DFT results

Calculations on cubic Sc₂ON (space group Fd-3m, #227) with r²SCAN yield a heat of formation of -2.77 eV per atom. With r²SCAN, we obtain for triclinic Ho₂(C₂O₄)(HPO₃)₂·4H₂O (space group P-1, #2) a heat of formation of -1.81 eV per atom. With r²SCAN, we obtain for monoclinic AuSn₂Sb₃ (space group Cc, #9) a heat of formation of -0.01 eV per atom. Calculations on trigonal KAgThCl₆ (space group P-31c, #163) with r2SCAN+rVV10 yield a heat of formation of -2.07 eV per atom. Calculations on orthorhombic LaNiPdAl₅ (space group Imm2, #44) with r²SCAN yield a heat of formation of -0.69 eV per atom. Calculations on tetragonal In₂AlP₃ (space group I-4m2, #119) with HSE yield a heat of formation of -0.46 eV per atom. Calculations on Na3Co(CO3)2Cl (space group Fd-3) with r2SCAN+U yield a heat of formation of -1.81 eV per atom. Calculations on tetragonal Er₅Rh₄Ge₁₀ (space group P4/mbm, #127) with r²SCAN yield a heat of formation of -0.85 eV per atom. Calculations on tetragonal CaNiSnN₂ (space group P4/nmm, #129) with r²SCAN yield a heat of formation of -0.30 eV per atom. Calculations on rhombohedral Y₉Al₅S₂₁ (space group R3, #146) with r²SCAN yield a heat of formation of -2.00 eV per atom. Calculations on aragonite-type strontium carbonate with revPBE+D3 yield a heat of formation of -2.29 eV per atom. In the lab, it shows a formation enthalpy of -1220.1 kJ/mol, or -2.5291 eV/atom (298 K). Calculations on rhombohedral Nb₁₄Pd₇Mo₈Se₈S₃₂ (space group R3m, #160) with r²SCAN yield a heat of formation of -0.98 eV per atom. With r²SCAN, we obtain for B1 silver(I) chloride a heat of formation of -0.62 eV per atom. In the lab, it shows a formation enthalpy of -0.658 eV/atom (cubic, 293 K). Calculations on Cu3VO4 (space group C2) (no spin) with r2SCAN+U yield a heat of formation of -1.34 eV per atom. Calculations on tetragonal AgCuHgGeTe₄ (space group I-4, #82) with r2SCAN+rVV10 yield a heat of formation of -0.10 eV per atom. Calculations on YNi4Sn (space group F-43m) with r²SCAN yield a heat of formation of -0.33 eV per atom. With r2SCAN+rVV10, we obtain for orthorhombic dilithium peroxide (LiO) (space group Pnma, #62) a heat of formation of -1.55 eV per atom. In experiments on LiO (P63/mmc), the formation enthalpy is -1.57 eV/atom. With r²SCAN, we obtain for La8Nb7O22 (space group Ccc2) a heat of formation of -3.25 eV per atom. Calculations on rhombohedral CaNi₄O₈ (space group R-3m, #166) with r2SCAN+U yield a heat of formation of -1.27 eV per atom. Calculations on trigonal Zr₆Sn₂O (space group P-3m1, #164) with GGA-PBEsol yield a heat of formation of -0.99 eV per atom. With r2SCAN+rVV10, we obtain for orthorhombic KCu₂VS₄ (space group Ama2, #40) a heat of formation of -0.95 eV per atom. With SCAN+rVV10, we obtain for monoclinic Bi₅SbSe₃Te₆ (space group Cm, #8) (remark: doubtful: it includes the strain energy of another functional's geometry) a heat of formation of -0.19 eV per atom. With PET-MAD-S 1.6 (machine-learned potential), we obtain for MgCdS2 (space group Pm) a heat of formation of -1.12 eV per atom. Calculations on orthorhombic Sc₄ZnGa₃ (space group Pmm2, #25) with r²SCAN yield a heat of formation of -0.59 eV per atom. With r2SCAN+rVV10, we obtain for orthorhombic BiSc₅Te₄ (space group Immm, #71) a heat of formation of -1.21 eV per atom. Calculations on tetragonal SrCoIrB₂ (space group I-4m2, #119) with r²SCAN yield a heat of formation of -0.47 eV per atom. Calculations on LiCuMnO4 (space group Imma) with r2SCAN+U yield a heat of formation of -1.61 eV per atom. Calculations on Lu2S2Te (space group Immm) with SG4 (remark: doubtful: it includes the strain energy of another functional's geometry) yield a heat of formation of -1.72 eV per atom. With r2SCAN+U, we obtain for Co3TiO8 (space group P63mc) a heat of formation of -1.41 eV per atom. Calculations on tetragonal NaTlO₂ (space group I4₁/amd, #141) with r2SCAN+D3(BJ) yield a heat of formation of -1.25 eV per atom. Calculations on triclinic Cs₂HgIn₂Cl₆ (space group P-1, #2) with r2SCAN+rVV10 yield a heat of formation of -1.53 eV per atom. Calculations on Cs2KHTe2O8 (space group C2/m) with r²SCAN yield a heat of formation of -1.36 eV per atom.